Computed values

crystal; space group; theory; remark; result
Sb2POBr; P4/nmm; SevenNet-0 (machine-learned potential); -; unit-cell volume (10 atoms) 239.8 Å³
HfVO4; No. 166; DFT-PBEsol; -; conventional cell volume (hexagonal axes, Z = 3) 173.5 Å³
H2PbMoO6; No. 148; DFT-PBE; -; "conventional cell volume (hexagonal axes) 290.9 Å³; number of formula units Z 3"
MnGeO4; Cmmm; SevenNet-l3i5 (machine-learned potential); not the ground state; "unit cell volume 118.2 Å³; number of formula units Z 2; volume per atom 9.853 Å³"
LaAuSeTe; No. 166; DFT-HSE06; -; unit cell volume (hexagonal axes, Z = 6) 746.1 Å³
MgCd4ZnSe6; No. 156; PET-MAD-S 1.6 (machine-learned potential); -; cell volume V (Z = 1) 328.5 Å³
MoOsSe2Te2; P2/m; DFT-PBE; -; unit-cell volume (Z = 1) 133.3 Å³
MoPt2-type VPt2; Immm; DFT-r2SCAN; -; volume of the conventional unit cell (Z = 2) 86.41 Å³